First-principles data

crystal & space group & theory & result \\
\hline
PbMnTeO6 & P312 & PBE & unit-cell volume (Z = 1) 126.5 Å³; volume per atom 14.06 Å³ \\
tetragonal InCd2LiTe4 & I-42m, tetragonal & PET-MAD-S 1.6+D3(BJ) (machine-learned potential) & unit-cell volume 533.0 Å³; number of formula units Z 2 \\